First-principles data

1. BaTi2(P2O7)2 [C2/c]: r²SCAN+U field gradient Vzz (Ba) 9.92 ×10²¹ V/m², field gradient's asymmetry (Ba) 0.12, quadrupole coupling size (Ba) 56.6 MHz, highest NQR line (Ba) 28.4 MHz
2. TiMo2C2 [C2/c]: DFT (r2SCAN) field gradient Vzz (Ti) -2.48 ×10²¹ V/m², field gradient's asymmetry (Ti) 0.26, quadrupole coupling size (Ti) 14.8 MHz, highest NQR line (Ti) 3.15 MHz, field gradient Vzz (C) -0.31 ×10²¹ V/m², field gradient's asymmetry (C) 0.58
3. PdIn2 [I4/mcm]: DFT (r2SCAN) field gradient Vzz (Pd) -5.45 ×10²¹ V/m², field gradient's asymmetry (Pd) 0.00, quadrupole coupling size (Pd) 87.0 MHz, highest NQR line (Pd) 26.1 MHz, field gradient Vzz (In) -11.6 ×10²¹ V/m², field gradient's asymmetry (In) 0.49
4. BaAu4Al8Si [P4mm]: DFT (r2SCAN) field gradient Vzz (Ba) 9.44 ×10²¹ V/m², field gradient's asymmetry (Ba) 0.00, quadrupole coupling size (Ba) 53.9 MHz, highest NQR line (Ba) 26.9 MHz